Calculated properties

CuTa2O6 (P42/mnm) by r2SCAN meta-GGA => E_form -2.5 eV/atom
Ba2RhC2 (P-3m1) by r2SCAN meta-GGA => E_form -0.3 eV/atom
Sc2O (I41/amd) by r2SCAN meta-GGA => E_form -2.1 eV/atom
Zr2Pt2GeC (R3m) by DFT (PBEsol) => E_form -0.2 eV/atom
Li4CaPbP2H2 (Amm2), 1 + 1 superlattice by r2SCAN meta-GGA => E_form -0.6 eV/atom
MgHg3Se4 (P-43m) by vdW-DF-C09 (remark: doubtful: it includes the strain energy of another functional's geometry) => E_form -0.4 eV/atom
MgSn2Bi (P21/m) by r²SCAN+rVV10 => E_form 0.0 eV/atom
Rb3NpO4 (P2/c) by r2SCAN meta-GGA => E_form -2.4 eV/atom